Simulation summary

[AM05] Be2SnSiP4 in I-4, substitutional gold impurity at the beryllium site (AuBe) (site 1 of 2), 1/10 substitution (remark: doubtful: the moment doesn't fit the electron count, so bands are partly filled on this k-mesh): total magnetic moment per cell = 0.777 μB, max. atomic spin moment m_s = 0.111 μB
[AM05] CuAlI4 in I-4, Si substituting for Al, 1 in 5: total magnetic moment per cell = 0.998 μB, max. atomic spin moment m_s = 0.180 μB
[r2SCAN meta-GGA] MnN4H8Cl2 in C2/m, neutral Mn-on-Cl antisite, 30-atom cell: total magnetic moment per cell = 14 μB, max. atomic spin moment m_s = 4.419 μB
[r²SCAN+rVV10] 2H-ScCuO2 in P63/mmc, Pt substituting for Cu, 1 in 8: total magnetic moment per cell = 1 μB, max. atomic spin moment m_s = 0.255 μB
[SOGGA] La3NiInS7 in P6_3: total magnetic moment per cell = 4 μB, max. atomic spin moment m_s = 1.209 μB
[DFT-LDA] hexagonal Mg3BN3, substitutional germanium impurity at the nitrogen site (GeN) (4-fold site), 1/18 substitution: total magnetic moment per cell = 1 μB, max. atomic spin moment m_s = 0.454 μB
[HISS] Zr2VSe6, neutral Zr-on-V antisite in a sheet, 36-atom cell (remark: doubtful: the cells may be in different spin or electronic states, so their differences needn't come from the stated change): total magnetic moment per cell = 4.095 μB, max. atomic spin moment m_s = 1.827 μB
[r2SCAN meta-GGA] scheelite-type BaWO4 in I4_1/a, substitutional nickel impurity at the tungsten site (NiW), 1/8 substitution: total magnetic moment per cell = 4 μB, max. atomic spin moment m_s = 1.530 μB
[WC] K2ZrF6 in C2/c, substitutional oxygen impurity at the fluorine site (OF) (5-fold site), 1/24 substitution: total magnetic moment per cell = 1 μB, max. atomic spin moment m_s = 0.876 μB
[DFT (PBEsol)] gamma-TaNO, substitutional germanium impurity at the tantalum site (GeTa) (next to 3 N and 3 O), 1/12 substitution (remark: doubtful: it relaxed to a cell whose proportions differ from the given one's by over 8%): total magnetic moment per cell = 1 μB, max. atomic spin moment m_s = 0.366 μB
[TASK] Rb2ZrBr6 in I4/m, Ba substituting for Rb, 1 in 8: total magnetic moment per cell = 1 μB, max. atomic spin moment m_s = 0.196 μB
[rVV10] ZrSn3S7Se in P1, neutral sulfur-site vacancy (VS) (site 6 of 7), 24-site supercell (remark: doubtful): total magnetic moment per cell = 0.117 μB, max. atomic spin moment m_s = 0.022 μB
[HSE06 hybrid DFT] LaMn2Al2C in P4/mmm, neutral lanthanum-site vacancy (VLa), 24-site supercell (remark: doubtful): total magnetic moment per cell = 21.34 μB
[WC] rock salt BaO in Fm-3m, substitutional cerium impurity at the barium site (CeBa), x_Ce = 25% (remark: doubtful: the moment doesn't fit the electron count, so bands are partly filled on this k-mesh): total magnetic moment per cell = 1.373 μB, max. atomic spin moment m_s = 0.928 μB
[SOGGA] NaAl11N12 in R3, far configuration (remark: doubtful: the cell, or its vacuum, may be too small for this result): total magnetic moment per cell = 0.324 μB
[DFT-LDA] YBiO2I2 in P4mm, neutral iodine-site vacancy (VI) (next to 1 Bi, 8 I, 4 O and 4 Y), 24-site supercell (remark: doubtful): total magnetic moment per cell = 0.310 μB, max. atomic spin moment m_s = 0.031 μB
[r2SCAN meta-GGA] NaLaS2O8 in P-1, Sr substituting for La, 1 in 4: total magnetic moment per cell = 1 μB, max. atomic spin moment m_s = 0.064 μB
[r²SCAN+rVV10] Mg2InCr3S8 in R-3m, substitutional phosphorus impurity at the sulfur site (PS) (next to 3 Cr and 1 Mg), 1/16 substitution (remark: not the ground state): total magnetic moment per cell = 17 μB, max. atomic spin moment m_s = 2.895 μB
[DFT (PBEsol)] Mn2Ir9Rh in P4/mmm, Zn substituting for Rh, 1 in 4 (remark: doubtful): total magnetic moment per cell = 11.74 μB
[r2SCAN meta-GGA] YAlGeO5 in Pbam, substitutional cadmium impurity at the aluminum site (CdAl), 1/4 substitution: total magnetic moment per cell = 1 μB, max. atomic spin moment m_s = 0.233 μB
[r2SCAN meta-GGA] RbBeCl3 in C2/m, neutral hydrogen interstitial (H_i), 30-site supercell: total magnetic moment per cell = 1 μB, max. atomic spin moment m_s = 0.734 μB
[rev-vdW-DF2] Al2TeSe in P3m1, Ge substituting for Al (site 2 of 4), 1 in 16 (remark: doubtful: the moment doesn't fit the electron count, so bands are partly filled on this k-mesh): total magnetic moment per cell = 0.556 μB, max. atomic spin moment m_s = 0.102 μB
[N12] Rb3KCu2P2 in Pm, neutral P vacancy (8-fold site), 32-atom cell (remark: doubtful): total magnetic moment per cell = 0.217 μB, max. atomic spin moment m_s = 0.008 μB
[AK13] V4HfTiO10 in Amm2, substitutional sulfur impurity at the oxygen site (S_O) (next to 1 Hf and 2 V), 1/30 substitution: total magnetic moment per cell = 24 μB, max. atomic spin moment m_s = 1.973 μB
[PBEsol+D3] NaSrLaBr6 in P3, neutral lanthanum self-interstitial (La_i), 27-site supercell: total magnetic moment per cell = 3 μB, max. atomic spin moment m_s = 1.173 μB
[HLE16] MgIn2HfO6 in R3, neutral antisite indium on the hafnium sublattice (InHf), 40-site supercell: total magnetic moment per cell = 1.003 μB, max. atomic spin moment m_s = 0.147 μB
[r2SCAN meta-GGA] Zn2GeO4 in R-3, neutral Ge vacancy, 42-atom cell: total magnetic moment per cell = 2 μB, max. atomic spin moment m_s = 0.722 μB
[ωB97X] La4Ti3O12 in R-3, substitutional gold impurity at the titanium site (AuTi) (site 1 of 2), 1/6 substitution: total magnetic moment per cell = 1 μB, max. atomic spin moment m_s = 0.383 μB
[r2SCAN meta-GGA] Ca2GeO4 in Fddd, Al substituting for Ge, 1 in 6: total magnetic moment per cell = 1 μB, max. atomic spin moment m_s = 0.189 μB
[r2SCAN meta-GGA] CaTiGe2O7 in C2, substitutional nitrogen impurity at the oxygen site (NO) (site 2 of 4), 1/21 substitution: total magnetic moment per cell = 1 μB, max. atomic spin moment m_s = 0.659 μB
[r²SCAN+D3(BJ)] ZnIn2Se4, Cu substituting for Zn in a sheet, 1 in 4 (remark: doubtful: the moment doesn't fit the electron count, so bands are partly filled on this k-mesh): total magnetic moment per cell = 0.778 μB, max. atomic spin moment m_s = 0.229 μB
[r²SCAN+rVV10] pseudobrookite-type Al2TiO5, substitutional iron impurity at the aluminum site (FeAl), 1/12 substitution: total magnetic moment per cell = 5 μB, max. atomic spin moment m_s = 3.956 μB